{"formula": "indium niobium oxide (InNbO4)", "sg": "P21212", "xc": "r²SCAN", "unit cell volume [Å³]": 145.7, "number of formula units Z": 2}
{"formula": "B2 ZrRu", "xc": "r²SCAN", "unit cell volume [Å³]": 34.64, "number of atoms in the cell": 2}
{"formula": "Hf-Rh-Au-Sn compound Hf2RhAuSn2", "sg": "P-4m2", "xc": "r²SCAN", "unit cell volume [Å³]": 128.6, "number of formula units Z": 1, "volume per atom [Å³]": 21.44}
{"formula": "palladium silicide (PdSi2)", "sg": "Fm-3m", "xc": "r²SCAN", "unit cell volume (12 atoms) [Å³]": 192.2}
{"formula": "B6O", "sg": "R-3m", "xc": "r²SCAN", "unit cell volume (hexagonal axes, 42 atoms) [Å³]": 307.5}
{"formula": "Ti-V-Mo compound Ti2VMo2", "sg": "R-3m", "xc": "r²SCAN+SOC", "unit cell volume (hexagonal axes, 15 atoms) [Å³]": 230.8}
{"formula": "Sr-Cu-Zn-Sn compound SrCuZn2Sn", "sg": "Imm2", "xc": "HSE06", "unit cell volume [Å³]": 216.5, "number of formula units Z": 2, "volume per atom [Å³]": 21.65}
{"formula": "Li2PtSn", "sg": "F-43m", "xc": "r²SCAN", "unit cell volume (Z = 4) [Å³]": 250.7}